r²SCAN run on Hf4NiIr (I422) finished: density = 14.23 g/cm³, energy above competing phases = 44 meV/atom, cohesive energy = 6.73 eV/atom, states at Fermi level = 1.24 per eV per atom
r²SCAN+rVV10 run on a-(HfO2)0.94(SiO2)0.06 (remark: a learned potential made the glass) finished: density = 8.939 g/cm³, Young's modulus = 131.929 GPa, mean coordination of the cations = 6.172, mean bond length = 2.082 Å, formation energy = -3.665 eV/atom
r²SCAN+U run on Hf2TiO5 (Pca2_1) finished: density = 8.58 g/cm³, energy above competing phases = 62 meV/atom
r²SCAN+rVV10 run on a-(ZnO)0.42(SnO2)0.27(WO3)0.18(SiO2)0.13 (remark: a learned potential made the glass) finished: density = 5.70 g/cm³
r²SCAN run on Bi7TaSi8O28 (P1) finished: density = 6.33 g/cm³, energy above competing phases = 98 meV/atom, cohesive energy = 5.51 eV/atom
r²SCAN run on Pd48AsP15 (Cm) finished: density = 9.96 g/cm³, energy above competing phases = 1 meV/atom, cohesive energy = 4.41 eV/atom, states at Fermi level = 0.33 per eV per atom
r²SCAN+U run on MnVO3-II finished: density = 5.11 g/cm³, energy above competing phases = 57 meV/atom
r²SCAN run on Ir2B3 (P63/mmc) finished: density = 13.63 g/cm³, energy above competing phases = 64 meV/atom, cohesive energy = 6.71 eV/atom, states at Fermi level = 0.21 per eV per atom
r²SCAN+rVV10 run on Te4O9 (R-3) finished: density = 5.98 g/cm³, energy above competing phases = -6 meV/atom, cohesive energy = 3.84 eV/atom; vs experimental value: density = 5.9 g/cm³ (single crystal)
r²SCAN run on Sc2RhB6 (Pbam) finished: density = 4.98 g/cm³, energy above competing phases = -50 meV/atom, cohesive energy = 6.41 eV/atom, states at Fermi level = 0.30 per eV per atom
r²SCAN run on Co75B19C6 metallic glass (remark: a learned potential made the glass) finished: density = 8.222 g/cm³, mean coordination = 11.825, mean bond length = 2.378 Å, formation energy = 0.093 eV/atom
r²SCAN+rVV10 run on amorphous 14.7Na2O-16.2K2O-18.4BaO-50.7P2O5 (mol%) (remark: a learned potential made the glass) finished: density = 2.91 g/cm³
r²SCAN run on Sc5GaSn3 (P6_3/mcm) finished: density = 5.46 g/cm³
r²SCAN run on ScMo3N6 (P6322) finished: density = 5.87 g/cm³, cohesive energy = 5.58 eV/atom, states at Fermi level = 0.65 per eV per atom
a learned potential run on a-As40Sb20Te28Se12 finished: density = 5.340 g/cm³, number density = 32.314 atoms/nm³, mean coordination = 2.815
r²SCAN+rVV10 run on Sc4TaN5 (Immm) finished: density = 6.50 g/cm³, energy above competing phases = 37 meV/atom, cohesive energy = 7.02 eV/atom, states at Fermi level = 0.17 per eV per atom